DFT results

r2SCAN meta-GGA predicts that LiBaP (P-6m2) has a conventional cell volume (Z = 1) of 76.94 Å³ and a volume per atom of 25.65 Å³. PET-MAD-S 1.6 (machine-learned potential) predicts that In$_2$AlNAs$_2$ (No. 156) has a conventional cell volume of 131.8 Å³ and a number of formula units Z of 1. r2SCAN meta-GGA gives cubic perovskite barium metatitanate a conventional cell volume (5 atoms) of 63.72 Å³. PET-OMat-S+D3(BJ) (machine-learned potential) predicts that Sc$_3$GaN$_4$ (No. 139) has a conventional cell volume of 174.5 Å³, a number of formula units Z of 2 and a volume per atom of 10.91 Å³. r²SCAN+rVV10 predicts that α-tin(II) oxide (No. 129) has a conventional cell volume (Z = 2) of 67.64 Å³. r2SCAN meta-GGA predicts that NaZnAl$_2$N$_3$ (No. 31) has a conventional cell volume (14 atoms) of 165.6 Å³. r2SCAN meta-GGA gives SrZnAsH (No. 156) a conventional cell volume of 74.21 Å³, a number of atoms in the cell of 4 and a volume per atom of 18.55 Å³. DFT (PBEsol) gives MgZn$_3$Se$_2$STe (No. 6) a conventional cell volume of 190.4 Å³ and a number of formula units Z of 1. r2SCAN meta-GGA gives RuNiCu$_2$ (No. 160) a conventional cell volume (hexagonal axes) of 142.9 Å³ and a number of atoms in the cell of 12. r²SCAN+rVV10 predicts that Tl$_3$La$_2$BiTe$_6$ (No. 12) has a conventional cell volume (Z = 2) of 877.7 Å³. r2SCAN meta-GGA gives La$_3$GaN (No. 63) a conventional cell volume of 518.0 Å³, a number of atoms in the cell of 20 and a volume per atom of 25.90 Å³. HSE06 hybrid DFT predicts that BaSiS$_3$ (No. 12) has a conventional cell volume (Z = 4) of 511.8 Å³ and a volume per atom of 25.59 Å³. GFN1-xTB (tight binding) predicts that Cu2ZnBr4 (I-42m) has a conventional cell volume (Z = 2) of 382.1 Å³. HSEsol gives SrGe$_4$O$_9$ (No. 150) a conventional cell volume (42 atoms) of 522.5 Å³ and a volume per atom of 12.44 Å³. DFT (PBE) predicts that Cd$_2$HgZn$_2$S$_5$ (No. 8) has a conventional cell volume of 474.0 Å³, a number of atoms in the cell of 20 and a volume per atom of 23.70 Å³. DFT (PBE) gives TiSnS4 (Imma) a conventional cell volume (Z = 4) of 538.9 Å³.